compound & space group & method & spectral extent of optical hyperbolicity [eV] & mean imaginary dielectric constant ε₂ due to interband transitions at wavelengths of 800 to 2500 nm \\
\hline
SrLa4Au5 & P4/mmm & r2SCAN & 0.00 & 27 \\
Ba2MgPd4Ge3 & P-4m2 & r2SCAN & 0.00 & 32 \\